1. La4As3Se in P2/c: r²SCAN+rVV10 plasma frequency 3.29 eV, rms Fermi velocity 6.76 ×10⁵ m/s, resistivity times mean free path 31.0 ×10⁻¹⁶ Ω m², lowest plasma frequency 3.22 eV, highest plasma frequency 3.39 eV, resistivity times mean free path along best axis 29.7 ×10⁻¹⁶ Ω m²
2. Sr2Rh2CuGe3 in Amm2: r²SCAN shear modulus 47.1 GPa, Young's modulus 120 GPa, Poisson ratio 0.27, density 6.86 g/cm³, hydrostatic bulk modulus 88.2 GPa, universal anisotropy index 0.46
3. RbFeBr3 in C2/c: r²SCAN+U+rVV10 volume 29.7 Å³/atom
4. Y2Se3 in R-3: SevenNet-l3i5 (machine-learned potential) shear modulus (Hill average) 20.86 GPa, Young's modulus (Hill average) 53.58 GPa, elastic constant C11 71.58 GPa, elastic constant C12 27.89 GPa, elastic constant C13 27.15 GPa, elastic constant C33 64.83 GPa
5. Dy2Mo2O7 in I41/a: r²SCAN+U electron mass (in the ab plane) 1.6 m_e, electron mass (along c) 2.4 m_e
6. CsTlTaCl6 in P3m1, +3% (0001) biaxial strain: MACE-MPA-0 (machine-learned potential) (remark: doubtful: it relaxed to a cell whose proportions differ from the given one's by over 8%) energy relative to the unstrained cell 5.389 meV/atom, mean in-plane stress, positive in tension 0.718 GPa
7. Ta5S8 in C2/m, freestanding sheet, 1L: r²SCAN+D3(BJ) mean distance to the nearest neighbour 2.452 Å, height between the outermost atoms 9.548 Å, lattice constant a 3.253 Å, lattice constant b 5.752 Å
8. crystalline Zr3NbC4 electrode on a-HfO2: r²SCAN with HSE06 band edges (remark: a learned potential made the glass; doubtful) hole barrier 3.79 eV
9. PdAu3In in Cmcm: r²SCAN elastic constant (C44) 52.6 GPa, elastic constant (C55) 53.3 GPa, elastic constant (C66) 23.2 GPa
10. HgAs2O6 in P-31m: r²SCAN bulk over shear modulus 3.27, longitudinal sound speed 5.37 km/s, transverse sound speed 2.50 km/s, mean sound speed 2.82 km/s, Debye temperature 372 K, minimum lattice thermal conductivity 1.1 W/(m K)
11. Cd5Zn2Te7 in R3m, Bi_Te center (site 5 of 7), 1-in-21 replacement: HSE (remark: doubtful: the k-mesh, or the interpolation on it, may be too coarse) calculated widest gap near the Fermi level 0.966 eV, net spin moment of the cell 0.000 μB, largest spin moment on one atom 0.000 μB
12. Nb2Al0.75In0.25C in P63/mmc, configurationally random alloy: r²SCAN formation energy -0.57 eV/atom
13. V6Si5 in Ibam: r²SCAN colour CIELAB (L*) 77, colour CIELAB (a*) -1, colour CIELAB (b*) 3, colour CIELAB (C*) 3
14. CsRb2Au3Sb2 in R-3m: r²SCAN+rVV10 mean on site force constant (Cs) 18 N/m, mean on site force constant (Rb) 30 N/m, mean on site force constant (Au) 72 N/m, mean on site force constant (Sb) 121 N/m
15. SrMg3Cu in P21/m: r²SCAN absorption of a small sphere in water (400 to 700 nm) 21 μm²/μm³, absorption of a small sphere in water (700 to 1350 nm) 3.6 μm²/μm³
16. CeBN2 in P-1: HSE calculated least direct gap 2.14 eV
17. GeS2 in Ibam, at 300 kelvin: r²SCAN+rVV10 lattice thermal conductivity (a) 0.85 W/(m K), lattice thermal conductivity (b) 1.1 W/(m K), lattice thermal conductivity (c) 18 W/(m K)
18. ZrTi3Sb4 in R3: r²SCAN unscreened plasma energy of free electrons 3.40 eV, lowest plasmon 17.51 eV, sunlight absorbed by an opaque piece 50 %, daylight through a 10 nm film 27 %, width of hyperbolic range 0.00 eV, mean interband ε2 from 800 to 2500 nm 24
19. NaLuS2 in R-3m, Lu_Na center: r²SCAN with HSE06 band edges (remark: further charges may be stable) transition level above valence band (+2/+1) 3.08 eV, transition level below conduction band (+2/+1) 0.20 eV, transition level above valence band (+1/0) 3.23 eV, transition level below conduction band (+1/0) 0.05 eV
20. SmZrF7 in P21/c: r²SCAN hydrostatic bulk modulus 44.9 GPa
21. Ag2BeGeO4 in I-4: r²SCAN mean phonon frequency (Ag) 81 cm-1, mean phonon frequency (Be) 621 cm-1, mean phonon frequency (Ge) 290 cm-1, mean phonon frequency (O) 458 cm-1
22. Fe2MnGa in Immm: r²SCAN mean Bader charge (Fe) -0.02 e, mean Bader charge (Mn) 0.28 e, mean Bader charge (Ga) -0.25 e
23. Au2GeF8 in P-1: HSE calculated band gap 2.98 eV
24. LaSeF in P-6m2: TASK hole mass (harmonic mean over directions) 0.634 m_e
25. Li2La2Si3 in Cmcm, electrons in the conduction band: HSE06 + SOC Seebeck coefficient at 300 K (doping 1e+18 per cm³) -14 μV/K, Seebeck coefficient at 300 K (doping 1e+19 per cm³) -15 μV/K, Seebeck coefficient at 300 K (doping 1e+20 per cm³) -23 μV/K, Seebeck coefficient at 300 K (doping 1e+21 per cm³) -28 μV/K
26. Hf5ZnSb3 in P63/mcm: Ziman's formula (on r²SCAN's electron-phonon coupling, with PBEsol's spin-orbit correction) rise of the phonon-limited resistivity with temperature at 300 K in r2SCAN, with any correction for spin-orbit coupling 0.350 % per K
27. La2PtSi3 in P6/mmm: r²SCAN elastic constant (C11) 225 GPa, elastic constant (C12) 67.1 GPa, elastic constant (C13) 52.1 GPa, elastic constant (C33) 151 GPa, elastic constant (C44) 57.8 GPa
28. C7H14N4O5S in P1: r²SCAN+rVV10 elastic constant (C11) 41.4 GPa, elastic constant (C12) 29.3 GPa, elastic constant (C13) 14.4 GPa, elastic constant (C22) 37.7 GPa, elastic constant (C23) 19.9 GPa, elastic constant (C33) 38.6 GPa
29. Na2ErYSe4 in P2/m: r²SCAN+rVV10 hole mass (along b) 0.54 m_e, hole mass (along a) 0.54 m_e, hole mass (normal to the ab plane) 2.8 m_e
30. C18H20CoN4O6 in P-1: r²SCAN+rVV10 field gradient Vzz (Co) -13.2 ×10²¹ V/m², field gradient's asymmetry (Co) 0.82, quadrupole coupling size (Co) 134 MHz, highest NQR line (Co) 26.7 MHz
31. Ca2ZrPdO6 in Fm-3m: GGA-PBEsol (remark: without LO-TO splitting) highest zone-center phonon frequency 854 cm-1
32. (SF3)(BF4) in P-4, (101) surface: r²SCAN+rVV10 surface energy 0.08 J/m2